DFT results

| compound | symmetry | method | result |
|---|---|---|---|
| monoclinic HgPbRbBr₅ | C2/c, No. 15 | r2SCAN+rVV10 | average Bader charge of Rb 0.87 e; average Bader charge of Pb 1.21 e; average Bader charge of Hg 0.71 e; average Bader charge of Br -0.56 e |
| orthorhombic GaZn₂Zr₃ | Cmmm, No. 65 | r2SCAN | average Bader charge of Zr 1.04 e; average Bader charge of Zn -0.94 e; average Bader charge of Ga -1.24 e |
| orthorhombic SnPt₄Sb₃ | Pmm2, No. 25 | r2SCAN | average Bader charge of Pt -0.76 e; average Bader charge of Sn 0.94 e; average Bader charge of Sb 0.69 e |
| orthorhombic BPSe₄ | I222, No. 23 | r2SCAN+rVV10 | average Bader charge of B 0.84 e; average Bader charge of P 0.54 e; average Bader charge of Se -0.35 e |
| rhombohedral IrLuSr₃O₆ | R3̄c, No. 167 | r2SCAN | average Bader charge of Sr 1.58 e; average Bader charge of Lu 2.06 e; average Bader charge of Ir 1.23 e; average Bader charge of O -1.34 e |
| monoclinic Ba₄GeI₃ | P2/c, No. 13 | r2SCAN+rVV10 | average Bader charge of Ba 1.24 e; average Bader charge of Ge -2.18 e; average Bader charge of I -0.92 e |
| rhombohedral Mn₂AgNaCl₆ | R3, No. 146 | r2SCAN+U | average Bader charge of Na 0.88 e; average Bader charge of Ag 0.63 e; average Bader charge of Mn 1.47 e; average Bader charge of Cl -0.74 e |
| tetragonal PdRh₂Mg₃ | P4/mmm, No. 123 | r2SCAN | average Bader charge of Mg 1.58 e; average Bader charge of Rh -1.67 e; average Bader charge of Pd -1.41 e |
| tetragonal NbZr₂Y | P4/mmm, No. 123 | r2SCAN | average Bader charge of Y 1.01 e; average Bader charge of Zr 0.01 e; average Bader charge of Nb -1.04 e |
| InHfTe2 | P-3m1 | r2SCAN+rVV10 | average Bader charge of In 0.43 e; average Bader charge of Hf 1.69 e; average Bader charge of Te -1.06 e |
| trigonal Ga₂TaTi₃C₂ | P3m1, No. 156 | r2SCAN | average Bader charge of Ti 1.51 e; average Bader charge of Ta 1.30 e; average Bader charge of Ga -0.87 e; average Bader charge of C -2.05 e |
| triclinic Tl₂Al₂O₉P₂ | P1̄, No. 2 | r2SCAN | average Bader charge of Tl 0.83 e; average Bader charge of Al 2.59 e; average Bader charge of P 3.89 e; average Bader charge of O -1.62 e |
| tetragonal Al₈Cu₄Ba | I4/mmm, No. 139 | r2SCAN | average Bader charge of Ba 0.89 e; average Bader charge of Cu -1.09 e; average Bader charge of Al 0.43 e |
| MgPdAl2 | Pnma | r2SCAN | average Bader charge of Mg 1.58 e; average Bader charge of Pd -3.68 e; average Bader charge of Al 1.05 e |
| orthorhombic PaBa₃F₁₀ | Cmcm, No. 63 | r2SCAN | average Bader charge of Ba 1.74 e; average Bader charge of Pa 2.92 e; average Bader charge of F -0.82 e |
| orthorhombic SnK₂P₂ | Ibam, No. 72 | r2SCAN+rVV10 | average Bader charge of K 0.79 e; average Bader charge of Sn 0.91 e; average Bader charge of P -1.25 e |
| tetragonal Ir₃Nd₅ | P4/ncc, No. 130 | r2SCAN | average Bader charge of Nd 1.29 e; average Bader charge of Ir -2.15 e |
| V2Se3 | P1 | r2SCAN | average Bader charge of V 1.37 e; average Bader charge of Se -0.91 e |
| TaFe4In | F-43m | r2SCAN | average Bader charge of Ta 0.88 e; average Bader charge of Fe -0.26 e; average Bader charge of In 0.16 e |
| orthorhombic Al₅Pt₃Sr | Cmcm, No. 63 | r2SCAN | average Bader charge of Sr 1.47 e; average Bader charge of Pt -3.59 e; average Bader charge of Al 1.86 e |
| tetragonal Zn₄Au₃CuCa₂ | P4̄m2, No. 115 | r2SCAN | average Bader charge of Ca 1.45 e; average Bader charge of Cu -0.15 e; average Bader charge of Au -1.16 e; average Bader charge of Zn 0.18 e |
| Pt5Zn4Al | P4/mmm | r2SCAN | average Bader charge of Pt -0.97 e; average Bader charge of Zn 0.65 e; average Bader charge of Al 2.24 e |
| orthorhombic ordered CrSeBr₀.₅Cl₀.₅ | Pmm2, No. 25 | r2SCAN+rVV10 | average Bader charge of Cr 1.36 e; average Bader charge of Se -0.78 e; average Bader charge of Br -0.53 e; average Bader charge of Cl -0.62 e |
| CaY2HfAs4 | P2/m | r2SCAN | average Bader charge of Ca 1.39 e; average Bader charge of Y 1.81 e; average Bader charge of Hf 1.89 e; average Bader charge of As -1.73 e |